DFT results

1. SrSi0.125Ge0.875O3 [C2/c], random substitutional alloy: r²SCAN mixing energy 1.3 meV/atom, symmetric Margules parameter W 0.061 eV per shared site, density ρ 4.25 g/cm3, deviation from Vegard's law, (V − V_Vegard)/V_Vegard 0.0 %
2. BiHfMg2O6 [R3]: r²SCAN volume 11.9 A^3/atom
3. Al5PtCo4 [P4/mmm]: r²SCAN (ρλ)_max (worst transport axis) 17.4 ×10⁻¹⁶ Ω m²
4. Ti3LaCa2N6 [Pmmn]: r²SCAN volume 13.4 A^3/atom